Calculated properties

Compound & Space group & Functional & Remark & Result \\
\hline
O$_4$SnZr & Cmmm & rigid-ion Morse (force field) & - & cell volume 148.6 Å³; number of atoms in the cell 12 \\
Cs$_2$I$_6$Po & Fm$\bar{3}$m & DFT-HSE06 & - & unit cell volume 1769 Å³; number of atoms in the cell 36 \\
Al$_2$Ca$_2$Mg & Immm & DFT-r2SCAN & - & cell volume V (Z = 2) 267.3 Å³ \\
Li2BeSnTe4 & Pm & r²SCAN+rVV10 & - & unit-cell volume (8 atoms) 217.9 Å³ \\
AsGa$_4$NP$_2$ & Pmm2 & HISS+SOC & - & unit-cell volume (8 atoms) 143.6 Å³ \\
potassium silanide & P2$_1$/m & DFT (LDA) & - & conventional cell volume (10 atoms) 139.4 Å³; volume per atom 13.94 Å³ \\
In$_3$Pd$_2$PtTa$_3$ & P$\bar{6}$2m & DFT-PBEsol & - & unit-cell volume (Z = 1) 156.0 Å³ \\
Ca2Sb2O7 & Imma & DFT-r2SCAN & - & volume of the conventional unit cell 559.7 Å³; number of formula units Z 4; volume per atom 12.72 Å³ \\
Ni$_6$TiV & Cmmm & HISS & - & cell volume V 174.5 Å³; number of formula units Z 2 \\
ordered CaTe$_{0.5}$Se$_{0.5}$ & R$\bar{3}$m & r²SCAN+rVV10 & - & unit-cell volume (hexagonal axes) 345.2 Å³; number of atoms in the cell 12 \\
FeO$_{48}$Si$_{22}$V & P1 & DFT-r2SCAN & - & unit cell volume 927.4 Å³; number of formula units Z 1 \\
PtSeTe & P3m1 & optB86b-vdW & - & conventional cell volume (Z = 1) 67.77 Å³ \\
Mg2CdSe3 & Cc & r²SCAN+rVV10 & - & conventional cell volume 642.2 Å³; number of atoms in the cell 24; volume per atom 26.76 Å³ \\
Cu$_2$FO$_4$P & C2/c & DFT-r2SCAN & - & unit cell volume (Z = 8) 689.3 Å³ \\
LaInOSe2 & Aem2 & PET-OMAD-S+D3(BJ) (machine-learned potential) & - & unit cell volume 434.3 Å³; number of formula units Z 4; volume per atom 21.71 Å³ \\
F$_6$HgPb & R$\bar{3}$ & DFT-r2SCAN & - & unit cell volume (hexagonal axes) 380.9 Å³; number of atoms in the cell 24 \\
Hg$_2$Pb$_2$Se$_3$Te & P3m1 & SevenNet-l3i5 (machine-learned potential) & - & unit cell volume 294.1 Å³; number of formula units Z 1; volume per atom 36.76 Å³ \\
barium lutetium tantalate & Fm$\bar{3}$m & HISS+SOC & - & unit cell volume 583.2 Å³; number of atoms in the cell 40 \\
GeSi$_3$TiV & C2 & PET-OMAD-S (machine-learned potential) & - & unit-cell volume (12 atoms) 162.6 Å³ \\
InScO3 & P63/mmc & DFT-PBE & - & cell volume V (10 atoms) 131.7 Å³ \\
B2 OsTi & Pm$\bar{3}$m & SCAN & - & unit cell volume (2 atoms) 28.82 Å³; volume per atom 14.41 Å³ \\
AsCoCuGa & Pmn2$_1$ & SevenNet-l3i5 (machine-learned potential) & doubtful: it relaxed to a cell whose proportions differ from the given one's by over 8% & unit-cell volume (8 atoms) 112.7 Å³; volume per atom 14.09 Å³ \\
CoLaSn$_6$ & P4/mmm & DFT-HSE06 & - & volume of the unit cell (8 atoms) 208.8 Å³; volume per atom 26.10 Å³ \\
BO$_4$ScSr & Pnma & DFT-r2SCAN & - & unit cell volume (Z = 4) 350.6 Å³ \\
Hf$_3$Se$_7$Sn$_2$Te$_3$ & P3m1 & SCAN+rVV10 & - & unit cell volume (Z = 1) 410.5 Å³ \\
MoN$_6$Zr$_5$ & C2/m & DFT-r2SCAN & - & cell volume V (24 atoms) 281.5 Å³ \\
bismuth chloride & P6$_3$22 & r²SCAN+D4 & - & unit-cell volume (8 atoms) 232.3 Å³ \\
AlInAs2 & P3m1 & MACE-MPA-0 (machine-learned potential) & - & unit-cell volume 295.4 Å³; number of formula units Z 3; volume per atom 24.61 Å³ \\
Al$_2$HfO$_6$Sn & P4/mmm & DFT-PBE & - & unit cell volume (10 atoms) 103.1 Å³ \\
Al$_2$NiPt & P2$_1$ & DFT-PBEsol & - & volume of the unit cell 106.5 Å³; number of formula units Z 2 \\
YCo4Ge6 & I-42m & DFT-r2SCAN & - & volume of the unit cell (22 atoms) 330.7 Å³; volume per atom 15.03 Å³ \\
KRbTe$_2$ & P$\bar{6}$2m & r²SCAN+rVV10 & - & cell volume 532.3 Å³; number of formula units Z 3 \\